Li4Sr4BiSb3 (I4mm)
functional: HSE06 hybrid DFT
unit cell volume (Z = 2): 673.9 Å³

Nb-W compound Nb5W (#65)
functional: GGA-PBEsol
unit cell volume (Z = 2): 205.7 Å³

Bi4S3Te3 (#160)
functional: MACE-MPA-0+D3(BJ) (machine-learned potential)
unit cell volume (hexagonal axes): 886.9 Å³
number of formula units Z: 3

ZrAl2Si (I4/mmm)
functional: r2SCAN meta-GGA
unit cell volume (8 atoms): 133.1 Å³

K2AgRuBr6 (R-3m)
functional: r2SCAN+rVV10
unit cell volume (hexagonal axes, Z = 6): 1763 Å³

Au (gold)
functional: SCAN
unit cell volume: 69.69 Å³
number of atoms in the cell: 4

barium hafnium sulfide Ba3HfS5 (#140)
functional: r2SCAN+rVV10
unit cell volume (Z = 4): 1035 Å³

Ca2MgTeO6 (#12)
functional: OFR2
unit cell volume: 233.3 Å³
number of atoms in the cell: 20

InNbTeO5(TeO3) (#29)
functional: r2SCAN meta-GGA
unit cell volume (Z = 4): 643.7 Å³

Y-Cu-Au compound YCu4Au (#216)
functional: r2SCAN meta-GGA
unit cell volume (24 atoms): 353.0 Å³

cesium magnesium tin telluride Cs2MgSnTe4 (#121)
functional: PET-OMat-S (machine-learned potential)
unit cell volume: 663.8 Å³
number of formula units Z: 2

Sb2S3 (R-3m)
functional: r2SCAN+D3(BJ)
unit cell volume (hexagonal axes): 362.5 Å³
number of atoms in the cell: 15

TaVB4 (Immm)
functional: r2SCAN+SOC
unit cell volume: 102.1 Å³
number of formula units Z: 2

half-Heusler ScNiSb
functional: GGA-PBEsol
unit cell volume (12 atoms): 220.0 Å³
volume per atom: 18.33 Å³

indium gallium aluminum arsenide In2Ga2AlAs5 (#160)
functional: PET-OMat-S (machine-learned potential)
unit cell volume (hexagonal axes): 781.9 Å³
number of atoms in the cell: 30

Sc-Nb-Sn compound ScNbSn4 (#22)
functional: GGA-PBE
unit cell volume (Z = 4): 535.1 Å³

cobalt niobium telluride CoNb3Te8 (#187)
functional: r2SCAN+rVV10
unit cell volume (12 atoms): 316.7 Å³

LiGaO2 (lithium gallate) (#194)
functional: DFT-LDA
unit cell volume (8 atoms): 84.03 Å³

copper gallium chloride CuGaCl4 (#12)
functional: PBE+D3(BJ)
unit cell volume: 252.9 Å³
number of atoms in the cell: 12

Cs2P4S11 (#1)
functional: r2SCAN+rVV10
unit cell volume: 440.3 Å³
number of atoms in the cell: 17

Al-In compound AlIn (#166)
functional: GGA-PBEsol
unit cell volume (hexagonal axes): 127.1 Å³
number of formula units Z: 3

Y5O4(TeO3)2Br3 (#12)
functional: r2SCAN meta-GGA
unit cell volume (Z = 2): 697.2 Å³
volume per atom: 17.43 Å³

Ce-Sn compound Ce4Sn3 (#220)
functional: r2SCAN+rVV10
unit cell volume: 899.6 Å³
number of formula units Z: 4
volume per atom: 32.13 Å³

barium magnesium zinc telluride BaMg16Zn15Te32 (#111)
functional: HSEsol
unit cell volume (Z = 1): 2001 Å³